DFT results

Calculations on Mo₂FeNi (P4/mmm) with r²SCAN yield a lightness (L*) of 83, an a* of 0.00, a CIE b* of 0.00 and a metric chroma C*_ab of 0.00.
With r²SCAN, we obtain for Ca4AuZn3 (Pmm2) (remark: metallic, and in good metals electrons carry most of the heat) a B/G of 2.35, a v_l of 3.71 km/s, a shear sound velocity of 1.93 km/s, an average sound speed v_avg of 2.16 km/s, a Debye temp. of 218 K and an amorphous limit of the lattice thermal conductivity of 0.48 W/mK.